Calculated properties

According to WC, tetragonal La2PdZnSb2O2 in P-4m2, tetragonal has a ΔEf of -1.8 eV atom⁻¹.
According to r2SCAN+U, rhombohedral Ni3Mn3V4O16 (11-23) in R32, rhombohedral has an E_surf of 1.0 J m-2.
At the r2SCAN+U level, Cs2AgCeCl6 in Fm-3m shows a site-resolved magnetic moment (Ce) of 0.99 Bohr magnetons.
At the r2SCAN+rVV10 level, amorphous tantalum niobium lanthanum oxide (Nb/(Ta+Nb+La) = 0.23, La/(Ta+Nb+La) = 0.17) (remark: a learned potential made the glass; this method failed its lab check; its conductivities tend to be low) shows an Allen–Feldman κ at 600 K of 0.767 W m⁻¹ K⁻¹.
At the HSEsol level, monoclinic KLa2NbO6 in C2/m, monoclinic shows a computed bandgap of 5.2 eV.
According to HSE06 with spin–orbit coupling, the gallium antimonide/InAsSb (25% Sb) heterojunction grown on GaSb(001) has a conduction band lineup (second layer measured from the first layer) of -0.828 eV, a valence band lineup (first layer measured from the second layer) of 0.297 eV, a computed energy gap of the first layer of 0.589 eV and a computed energy gap of the second layer of 0.059 eV.
At the r2SCAN+rVV10 with HSE06 band edges level, Hf vacancy in HfS3 in Cmcm (remark: further charges may be stable) shows a number of unpaired electrons (q = +2) of 0.00, a number of unpaired electrons (q = +1) of 1, a number of unpaired electrons (q = -1) of 1 and a number of unpaired electrons (q = -2) of 0.00.
According to r2SCAN meta-GGA, monoclinic Cu2ZnIn2S5 in Cm, monoclinic has a phonon cutoff frequency of 353 cm^-1, an average phonon frequency of 194 cm^-1, a Debye temperature θD from the average phonon frequency of 371 K, a widest phononic band gap of 71 cm^-1, an energy of zero-point lattice vibrations of 36.0 meV/atom and an isochoric specific heat capacity (298 K) of 0.392 J/g·K.
At the derived from HSE06 and from an estimate of the branch point (r2SCAN) level, Zn8TeSe7 in P-4m2 shows a shifted branch point energy EBP above the conduction band edge of -0.846 eV.
According to r2SCAN meta-GGA, monoclinic In4P6N12S in Cm, monoclinic has a max. thickness-shear k² of 8.0 %, a maximum effective transverse piezoelectric coefficient e31,f of 1.25 C/m² and an energy-harvesting figure of merit FOM_max of 11.2 GPa.
At the r2SCAN meta-GGA level, monoclinic PbYbF6 in C2/m, monoclinic shows an effective density of states in the valence band at 300 K of 4.5e+20 cm^-3, a separation of the two highest valence bands in the VBM spin channel of 0.15 eV and an energy distance to the opposite-spin VBM of 0.20 eV.
According to BLYP, YPd2Al in P63/mmc (+2% biaxial strain in the (0001) plane, other dimensions held) has a density of states within about 0.2 eV of the Fermi energy of 0.588 states/eV per atom, an elastic strain energy of 10.34 meV/atom and an average in-plane normal stress (+ tensile, − compressive) of 4.016 GPa.
According to r2SCAN+U, monoclinic CaGa2MoO6 in C2/c, monoclinic has an O 2p electron count per atom (filled states) of 5.0 and a DOS-weighted average of E − E_VBM over occupied O 2p states of -3.65 eV.
According to Boltzmann equation in the hybrid HSE06, rhombohedral K4BeP2 in R-3m, rhombohedral has a HSE06 BTE fraction of phonon thermal conductivity arising from intermode tunneling at 300 K of 13.13 %, a lattice thermal conductivity anisotropy ratio κ_max/κ_min at 300 K (BTE, HSE06) of 1.17, a lowest principal lattice thermal conductivity (LTC) at 300 K from an HSE06 phonon BTE calculation of 1.13 W m⁻¹ K⁻¹, a mean relative phonon linewidth at 300 K (BTE, HSE06) of 4.74 % and a κl,avg (HSE06, T = 300 K) of 1.26 W m⁻¹ K⁻¹.
At the r2SCAN meta-GGA level, WRh8 in I4/mmm shows an energy width ΔE of the hyperbolic window of 0.00 eV and a mean interband ε″ (800–2500 nm) of 86.
At the r2SCAN+rVV10 with HSE06 band edges level, fluorite-type PtIn2(110)/orthorhombic germanium difluoride (011) (remark: this method failed a lab check: a barrier's change between two metals on one substrate) shows a φBn of 2.18 eV and a φBp of 2.96 eV.
At the r2SCAN meta-GGA level, tetragonal Ti4Fe5Zn in P4/mmm, tetragonal shows a N_3d(EF) of Ti in states/(eV·Ti atom) of 0.36, a N_3d(EF) of Fe in states/(eV·Fe atom) of 0.50 and a N_3d(EF) of Zn in states/(eV·Zn atom) of 0.012.
According to r2SCAN with HSE06 band edges, the Mg(Y) defect in YAG (Y3Al5O12) in Ia-3d, cubic (remark: further charges may be stable) has an acceptor ionization energy (0/−) of 1.63 eV and a trap depth Ec − Et (0/−) of 4.63 eV.
At the r2SCAN+rVV10 level, hexagonal Nb4AlC3(0001) on top of body-centered cubic molybdenum(110) shows an ideal work of separation of 4.99 J m-2, a minimum distance across the interface d_min of 2.65 Å and a contact potential difference Φ(film) − Φ(substrate) of -0.08 eV.
At the r2SCAN meta-GGA level, hexagonal Y8Ge in P-62m, hexagonal shows a mass per unit volume of 4.65 g/cm³, an atomization energy per atom of 4.31 eV atom⁻¹ and a N(EF) of 0.707 per eV per atom.
According to r2SCAN+rVV10, monoclinic K2NiTiS4 in C2/c, monoclinic has a separation of the two highest valence bands in the VBM spin channel of 0.00 eV.
According to r2SCAN+rVV10, triclinic C3H9AsN6O4 in P-1, triclinic has an electron density-of-states effective mass of 1.2 m0, a Nc at 300 K of 3.2e+19 cm^-3, a gap to the next-higher conduction band of 0.05 eV, a hole effective mass of 11 m0, a hole density-of-states effective mass of 10 m0 and an effective density of states in the valence band at 300 K of 8.4e+20 cm^-3.
According to HSE06 with spin–orbit coupling, holes in Bi2MgSe4 in R-3m has a peak τ-scaled power factor σS²/τ at 300 K under the constraint abs(S) ≥ 100 μV K⁻¹ of 2.4 ×10¹⁰ W/(m K² s).
At the r2SCAN+U level, monoclinic Mn2NbO3(PO4) in Cm, monoclinic shows a Mn phonon band center of 180 cm^-1, a Nb phonon band center of 276 cm^-1, a P phonon band center of 633 cm^-1 and an O phonon band center of 467 cm^-1.
According to DFT (PBEsol), ScInN2 in R3m (-0.5% biaxial strain in the (0001) plane) (remark: without LO-TO splitting) has an ω_max(Γ) of 590 cm^-1.
At the r2SCAN meta-GGA level, tetragonal VNiIrGa in I-4m2, tetragonal shows a volume-normalised absorption cross-section of a small spherical particle in water over 400–700 nm of 8.4 μm²/μm³ and a volume-normalised absorption cross-section of a small spherical particle in water over 700–1350 nm of 3.9 μm²/μm³.
At the r2SCAN meta-GGA level, cubic LaAg2Sn in Fm-3m, cubic shows an Ag–Sn nearest-neighbor distance of 3.12 Å and a La–Ag nearest-neighbor distance of 3.12 Å.
According to r2SCAN meta-GGA, tetragonal ErIr2Si2 in I4/mmm, tetragonal has a second-order elastic constant C11 of 339 GPa, a second-order elastic constant C12 of 152 GPa, a second-order elastic constant C13 of 110 GPa, a second-order elastic constant C33 of 333 GPa, a second-order elastic constant C44 of 106 GPa and a second-order elastic constant C66 of 157 GPa.
At the r2SCAN+rVV10 level, As2TeSe2 in C2/m (at 300 K) shows a cutoff frequency for 50% of the phonon heat transport in 100 nm grains of 44 cm^-1 and a cutoff frequency for 90% of the phonon heat transport in 100 nm grains of 106 cm^-1.
According to r2SCAN+rVV10, orthorhombic Tl3CuO2 in Pnnm, orthorhombic has an electron effective mass me* along the c direction of 0.26 m0, a conduction-band effective mass along a of 0.31 m0 and an electron effective mass along the b axis of 0.68 m0.
Experimentally, Na2Ga2GeS6 (Fdd2) has a band gap of 3.29 eV (orthorhombic). According to HSE06 hybrid DFT, orthorhombic Na2Ga2GeS6 in Fdd2, orthorhombic has a computed bandgap of 3.9 eV.
According to r2SCAN meta-GGA, tetragonal YRh2Sn in I4/mmm, tetragonal (remark: metallic, and in good metals electrons carry most of the heat) has an electron thermal conductivity ke at 300 K (WF law) of 43 W m⁻¹ K⁻¹, a bulk/shear modulus ratio of 2.52, a longitudinal wave velocity of 4.89 km/s, a sound velocity vT (shear mode) of 2.49 km/s, a Debye sound velocity vD of 2.79 km/s, a T_Debye of 317 K and a lower limit of lattice thermal conductivity of 0.80 W m⁻¹ K⁻¹.